Simulation summary

- Ga2Cu (space group P-3m1), in the unit cell of Al2Cu: WC density of states within about 0.2 eV of the Fermi energy 0.282 states/eV per atom, mean carrier speed at the Fermi energy 10.53 10⁵ m/s
- HfNi2 (space group Fd-3m), on the lattice of YNi2: DFT-LDA density of states within about 0.2 eV of the Fermi energy 0.665 states/eV per atom, Hill shear modulus 64.36 GPa, isotropic Young's modulus in the Voigt–Reuss–Hill (VRH) scheme 166.9 GPa, C11 217.5 GPa, C12 96.93 GPa, C44 67.24 GPa